SbTeF in Amm2 by r2SCAN+D4 → mass density 5.73 g/cm³